Calculated properties

Crystal; Symmetry; Method; Remark; Result
PbIn2Te4; R-3m; r²SCAN+rVV10; -; net moment per formula unit 0.00 μB
NaBa2BiH2; Pnma; r²SCAN; -; net magnetic moment 0.00 μB/formula unit
CrSbO4 (chromium antimonate); Cmmm; r²SCAN+U; -; magnetic moment per formula unit 0.00 μB
LaScGe; I4/mmm; r²SCAN+rVV10; -; magnetic moment 1.01 μB/formula unit
SrNb2O4; Pbcm; r²SCAN+rVV10; -; net magnetic moment 0.00 μB per formula unit
Sr3AlN3; C2/m; r²SCAN+rVV10; -; total magnetic moment per formula unit 0.00 μB
ZrFe2Al; Immm; HSE; "doubtful: the cells may be in different spin or electronic states, so their differences needn't come from the stated change; another spin order may be lower"; net moment per formula unit 5.21 μB
YFeC2; P4/nmm; HSE03; another spin order may be lower; net moment 1.66 μB/formula unit
TiCrSb; Pnma; r²SCAN; -; magnetic moment per formula unit 0.00 μB
CeZrF7; P21; r²SCAN+rVV10; the magnetic order is undecided; magnetic moment 1.00 μB per formula unit
FeCo5Zn2; I4/mmm; GGA-PBEsol; another spin order may be lower; magnetic moment per formula unit 9.22 μB
Zn5SeS4; I-4; r²SCAN+rVV10; -; magnetic moment 0.00 μB/formula unit
RbTi2Cl7; P21/m; r²SCAN+U+rVV10; -; total magnetic moment 0.00 μB per formula unit
CrC2; P6/mmm; LDA (VWN); not the ground state; total magnetic moment 0.00 μB/formula unit
TlPbLaF6; P3; GGA-PBEsol; -; M_tot per f.u. 0.00 Bohr magnetons
Ni3Ag2PtCu9; Cm; GGA-PBEsol; another spin order may be lower; magnetic moment 0.63 μB/formula unit